Simulation summary

Ga4Sb2SeSn [I-42m, no. 121] by r2SCAN+rVV10 → phonon entropy at 50 K 47.2 J/(mol K), phonon entropy at 100 K 120.0 J/(mol K), phonon entropy at 200 K 231.2 J/(mol K), phonon entropy at 298 K 305.6 J/(mol K), phonon entropy at 600 K 441.6 J/(mol K), phonon entropy at 1000 K 542.4 J/(mol K)
C6H8MnN10O2 [Aea2, no. 41] by r2SCAN+rVV10 → phonon entropy at 50 K 30 J/(mol K), phonon entropy at 100 K 94 J/(mol K), phonon entropy at 200 K 213 J/(mol K), phonon entropy at 298 K 313 J/(mol K), phonon entropy at 600 K 564 J/(mol K), phonon entropy at 1000 K 818 J/(mol K)
NASICON-type CaO24P6Ti4 by DFT-r2SCAN → phonon entropy at 50 K 35 J/(mol K), phonon entropy at 100 K 130 J/(mol K), phonon entropy at 200 K 350 J/(mol K), phonon entropy at 298 K 550 J/(mol K), phonon entropy at 600 K 1012 J/(mol K), phonon entropy at 1000 K 1418 J/(mol K)
LaIrSi-type AsBaPt by r2SCAN+rVV10 → phonon entropy at 50 K 23.1 J/(mol K), phonon entropy at 100 K 56.4 J/(mol K), phonon entropy at 200 K 101.1 J/(mol K), phonon entropy at 298 K 129.6 J/(mol K), phonon entropy at 600 K 180.9 J/(mol K), phonon entropy at 1000 K 219.0 J/(mol K)
Cd2SeTe [P-4m2, no. 115] by r2SCAN+rVV10 → phonon entropy at 50 K 38.8 J/(mol K), phonon entropy at 100 K 83.6 J/(mol K), phonon entropy at 200 K 144.0 J/(mol K), phonon entropy at 298 K 182.0 J/(mol K), phonon entropy at 600 K 250.4 J/(mol K), phonon entropy at 1000 K 301.2 J/(mol K)
GaSbO4 [I41md] by DFT-r2SCAN → phonon entropy at 50 K 3.6 J/(mol K), phonon entropy at 100 K 18.6 J/(mol K), phonon entropy at 200 K 58.8 J/(mol K), phonon entropy at 298 K 96.6 J/(mol K), phonon entropy at 600 K 183.0 J/(mol K), phonon entropy at 1000 K 255.0 J/(mol K)
As2CuLa2O2Rh [P-4m2, no. 115] by DFT-r2SCAN → phonon entropy at 50 K 34.4 J/(mol K), phonon entropy at 100 K 95.2 J/(mol K), phonon entropy at 200 K 194.4 J/(mol K), phonon entropy at 298 K 264.0 J/(mol K), phonon entropy at 600 K 396.8 J/(mol K), phonon entropy at 1000 K 497.6 J/(mol K)
GaPS3Se [P1, no. 1] by DFT-r2SCAN → phonon entropy at 50 K 21.0 J/(mol K), phonon entropy at 100 K 58.8 J/(mol K), phonon entropy at 200 K 123.6 J/(mol K), phonon entropy at 298 K 172.2 J/(mol K), phonon entropy at 600 K 268.2 J/(mol K), phonon entropy at 1000 K 343.2 J/(mol K)
Ba3LaScS6 [R-3c] by r2SCAN+rVV10 → phonon entropy at 50 K 43 J/(mol K), phonon entropy at 100 K 131 J/(mol K), phonon entropy at 200 K 276 J/(mol K), phonon entropy at 298 K 376 J/(mol K), phonon entropy at 600 K 561 J/(mol K), phonon entropy at 1000 K 700 J/(mol K)
Mn2Nb2O9Zn2 [P-3c1, no. 165] by r2SCAN+U → phonon entropy at 50 K 22 J/(mol K), phonon entropy at 100 K 82 J/(mol K), phonon entropy at 200 K 212 J/(mol K), phonon entropy at 298 K 320 J/(mol K), phonon entropy at 600 K 548 J/(mol K), phonon entropy at 1000 K 730 J/(mol K)
AlCmO3 [R-3c, no. 167] by DFT-r2SCAN → phonon entropy at 50 K 0.23 k_B per atom, phonon entropy at 100 K 0.65 k_B per atom, phonon entropy at 200 K 1.54 k_B per atom, phonon entropy at 298 K 2.33 k_B per atom, phonon entropy at 600 K 4.10 k_B per atom, phonon entropy at 1000 K 5.56 k_B per atom
HgTe3Zn2 [Cc, no. 9] by r2SCAN+rVV10 → phonon entropy at 50 K 56.4 J/(mol K), phonon entropy at 100 K 122.4 J/(mol K), phonon entropy at 200 K 213.0 J/(mol K), phonon entropy at 298 K 270.0 J/(mol K), phonon entropy at 600 K 372.6 J/(mol K), phonon entropy at 1000 K 448.8 J/(mol K)